DFT results

ScAuGe (P-62m); r2SCAN; shear modulus G: 56 GPa; Young's modulus (Y): 144 GPa
RbZn4As3 (P4/mmm); r²SCAN+rVV10; shear modulus G: 24 GPa; Young's modulus (Y): 60 GPa
Li₇PH₄ (I4/mmm, #139); r2SCAN; shear modulus G: 35 GPa; Young's modulus (Y): 78 GPa
ScAlC (P4/nmm, #129); r2SCAN; shear modulus G: 91 GPa; Young's modulus (Y): 218 GPa